DFT results

Crystal	Symmetry	Functional	Result	observed
LaCo4	I4/mmm	r2SCAN meta-GGA	density 7.79 g/cm³; cohesive energy 4.51 eV/atom; states at Fermi level 0.671 per eV per atom	-
Pd5HgIn4	R-3m	r2SCAN meta-GGA	density 11.34 g/cm³; energy above competing phases 23 meV/atom; cohesive energy 3.56 eV/atom; states at Fermi level 0.32 per eV per atom	-
B2 CuY	-	DFT (PBEsol)	density 6.342 g/cm³; mean distance to the nearest neighbour 2.960 Å; lattice constant a 3.417 Å; mean distance from the Y site to its 8 nearest neighbours 2.960 Å	a = 3.477 Å (CsCl type)
VMnP2	Pmn21	r2SCAN meta-GGA	density 5.00 g/cm³; energy above competing phases 6 meV/atom; cohesive energy 4.40 eV/atom; states at Fermi level 0.22 per eV per atom	-
CoCrF6	P21/c	r2SCAN+U	density 3.86 g/cm³; energy above competing phases 3 meV/atom	-
LiBePdBr5	C2/m	r2SCAN+rVV10	density 4.41 g/cm³; energy above competing phases 33 meV/atom; cohesive energy 3.15 eV/atom	-
Sc2Ni2Pb	P4/mbm	r2SCAN meta-GGA	density 7.93 g/cm³; energy above competing phases 24 meV/atom; cohesive energy 4.51 eV/atom; states at Fermi level 0.75 per eV per atom	-
PrSeCl	Pnma	DFT (PBE)	density 5.66 g/cm³; energy above competing phases 25 meV/atom	-
Dy2ReOsB4	Pmc21	DFT (PBE)	density 12.27 g/cm³; states at Fermi level 0.55 per eV per atom	-
Au3Zn	Cmce	DFT (PBE)	density 15.92 g/cm³; energy above competing phases -19 meV/atom; cohesive energy 2.71 eV/atom; states at Fermi level 0.23 per eV per atom	-
BaPtN	P42/mmc	r2SCAN meta-GGA	density 9.13 g/cm³; energy above competing phases -5 meV/atom; cohesive energy 4.94 eV/atom; states at Fermi level 0.28 per eV per atom	-
LiTeO2Br	P21/m	r2SCAN+rVV10	density 4.80 g/cm³; energy above competing phases -7 meV/atom; cohesive energy 3.64 eV/atom	-
La3As4	I-43d	DFT (PBEsol)	density 6.69 g/cm³; states at Fermi level 0.65 per eV per atom	-
LiZnGe	P4/nmm	r2SCAN+rVV10	density 4.85 g/cm³; energy above competing phases 75 meV/atom; cohesive energy 2.65 eV/atom; states at Fermi level 0.24 per eV per atom	-
CaSnS2	R-3m	r2SCAN+rVV10	density 3.86 g/cm³; cohesive energy 4.37 eV/atom	-
CaZn2	P6/mmm	r2SCAN meta-GGA	density 4.40 g/cm³; energy above competing phases 28 meV/atom; cohesive energy 1.96 eV/atom; states at Fermi level 0.62 per eV per atom	-